Calculations on Mg₂In (space group I4/mmm) with DFT-PBEsol yield a total magnetic moment per atom of 0.00 Bohr magnetons per atom.
Calculations on YNbN₂I₂ (space group C2/m) with r²SCAN+D4 yield a total magnetic moment per atom of 0.00 Bohr magnetons per atom.
Calculations on Mo2ZnN (space group P63/mmc) with DFT-PBE yield a total magnetic moment per atom of 0.00 Bohr magnetons per atom.
Calculations on OsN2 (space group Pnnm) with DFT-PBE yield a total magnetic moment per atom of 0.00 Bohr magnetons per atom.